First-principles data

We ran r2SCAN meta-GGA on rhombohedral intermetallic MgSc4Ag2Zn (R-3m) and found that its cell volume V (hexagonal axes, 24 atoms) is 486.5 Å³ and its volume per atom is 20.27 Å³.

We ran DFT-LDA on Cu2CdSnSe2S2 (Fmm2) and found that its unit cell volume is 690.3 Å³, its number of atoms in the cell is 32 and its volume per atom is 21.57 Å³.